First-principles data

- AlGaMgSeTe3 [#1], electrons: HSE06 with spin–orbit coupling highest power factor over relaxation time (300 K) 4.5 ×10¹⁰ W/(m K² s), highest power factor over relaxation time (600 K) 16 ×10¹⁰ W/(m K² s), highest power factor over relaxation time (900 K) 30 ×10¹⁰ W/(m K² s)
- C3H4AgN3 [#33]: r²SCAN and r²SCAN+rVV10 highest polar longitudinal frequency 3262 cm-1
- Se8VW3 [#44]: r²SCAN+rVV10 density of states within about 0.4 eV of the Fermi level 0.277 states/eV per atom
- LaPt8Sr3 [#160]: DFT-r2SCAN shear modulus 54.1 GPa, Young's modulus 143 GPa, Poisson ratio 0.32, density 13.6 g/cm³, hydrostatic bulk modulus 136 GPa, universal anisotropy index 0.20
- YScAg2 [P4/mmm]: DFT-r2SCAN states at the Fermi level 0.64 per eV per atom
- As4In7Sb3 [#146]: mBJ calculated band gap 0.4 eV
- Br6RbTl2V [#148]: r²SCAN+U+rVV10 site moments (V) 1.85 μB
- NaSi17 [Fd-3m]: DFT-r2SCAN interband ε2 (3 eV) 8.7, interband ε2 (5 eV) 18
- Cr19NdO48 [#1]: r²SCAN+U (remark: 4f moments left out) largest atomic moment 2.31 μB, magnetisation 0.04 T, lead of parallel spins over the best other order -17 meV per magnetic atom
- LaPtZn3 [#63]: DFT-r2SCAN states at the Fermi level per eV per atom of its element (La 5d) 0.59, states at the Fermi level per eV per atom of its element (La 4f) 0.084, states at the Fermi level per eV per atom of its element (Pt 5d) 0.12, states at the Fermi level per eV per atom of its element (Zn 3d) 0.006
- MoO6PdSr2 [#12]: DFT-r2SCAN electron density of states mass 1.1 m_e, effective density of conduction states at 300 K 2.9e+19 per cm³, distance to the next conduction band 0.96 eV, hole mass 2.8 m_e, hole density of states mass 5.9 m_e, effective density of valence states at 300 K 3.6e+20 per cm³
- Al4Au4Ba3 [#217]: DFT-r2SCAN formation energy -0.6 eV/atom